Simulation summary

hexagonal HfAuAl [P63mc, No. 186] by DFT (r2SCAN) → conventional cell volume 110.2 Å³, number of formula units Z 2
ScMo6S8 [R-3] by r²SCAN+rVV10 → unit-cell volume (hexagonal axes) 786.6 Å³, number of atoms in the cell 45
tetragonal Rb4OBr2 [I4/mmm, No. 139] by r²SCAN+rVV10 → volume of the unit cell (14 atoms) 494.9 Å³
monoclinic In2SeS [Cm, No. 8] by r²SCAN+D4 → volume of the unit cell 225.7 Å³, number of formula units Z 2
trigonal ordered Sn0.25Si0.25Ge0.5 [P3m1, No. 156] by GFN1-xTB (tight binding) → unit cell volume (4 atoms) 101.3 Å³
GeSi2O6 [P21] by DFT (r2SCAN) → volume of the unit cell (36 atoms) 519.8 Å³
hexagonal ScB5N6 [P-62m, No. 189] by rev-vdW-DF2 → unit cell volume 113.3 Å³, number of formula units Z 1, volume per atom 9.442 Å³
orthorhombic LiCoRhO4 [Imma, No. 74] by DFT (r2SCAN) → unit cell volume 278.0 Å³, number of atoms in the cell 28